Calculated properties

trigonal ordered Ga1.5Al1.5N2As (No. 156), lattice parameters set to Ga3Al3N4P2 values / hybrid DFT (HSE06) / electronic density of states near the Fermi level (within about 0.4 eV): 0.072 states/eV per atom
rhombohedral Rb2AuF (No. 166) / r2SCAN-L / formation energy from the elements: -1.51 eV/atom
monoclinic Ac4N2SeO2 (No. 12) / DFT (PBEsol) (remark: doubtful) / average electronic part of the relative permittivity: 6.336 / static refractive index n(0) averaged over directions: 2.517
tetragonal MgAu5Al (No. 123) / DFT (r2SCAN) / electronic DOS at the Fermi energy: 0.29 per eV per atom